Computed values

rVV10 gives TaNbC in P3m1, no. 156 (with the lattice vectors of TaNbN) a calculated band-gap energy of 0.00 eV.